Simulation summary

When Hf4Be2GeSiTe2 (space group Imm2, No. 44) is calculated with r2SCAN+rVV10, harmonic, at constant volume, the harmonic heat capacity at 298 K by r2SCAN is 217 J/(mol K).